1. scheelite-type SmVO4: r²SCAN stiffness matrix element C16 26.8 GPa
2. VNiC (P-3): r²SCAN (remark: the magnetic order is undecided) net spin moment 0.21 μB/atom
3. 14H-SiC (P3m1), (10-10) surface, ending in SiC (out of Si5C5) over Si3C3 (out of Si5C5) and Si4C4, from the bulk band edges: r²SCAN surface ionization potential 5.91 eV; vs experiment: SiC (phase not stated): surface ionisation energy = 6.5 eV (approximate value)
4. AlGeP (P3m1), O on P's site, site 1c at 2/3 1/3 0.41, in the growth that favours it most: r2SCAN with HSE06 band edges formation energy for EF in the middle of the band gap 2.38 eV